| formula | space group | system | theory | result |
|---|---|---|---|---|
| FeNiSi2 | P21 | element: Ni | r2SCAN, harmonic | square root of the one-axis MSD of nickel atoms at 298 K calculated with the r²SCAN functional 0.064 Å |
| Ge2Sb2Se3S2 | Cm | - | optB86b-vdW | magnetic moment per atom 0.00 μB per atom |